First-principles data

Task: estimate the r2SCAN result for cubic perovskite BaNbO3(100) (space group Pm-3m).
Answer: work function φ 1.83 eV

Task: estimate the r2SCAN and r2SCAN+rVV10 result for MgZnSe2 (space group Cm) (remark: signs depend on the cell's orientation).
Answer: electro-optic tensor element r11 -1.48 pm/V, electro-optic tensor element r23 1.32 pm/V, electro-optic tensor element r42 1.11 pm/V, electro-optic tensor element r31 0.82 pm/V, electro-optic tensor element r53 0.80 pm/V and electro-optic tensor element r21 0.73 pm/V

Task: estimate the r2SCAN+U result for CuPd4O5 (space group Ama2).
Answer: site magnetic moment (max.) 0.62 μB, saturation magnetization 0.00 T and min(E_non-FM) − E_FM -6 meV per magnetic atom

Q: What does r2SCAN+rVV10 with HSE06 band edges give for the Tb_Y defect in spinel Y2ZnSe4 (at the defect's most favorable μ limit)?
A: The defect formation energy ΔH_D,q (q = 0, E_F = E_V) is 0.11 eV.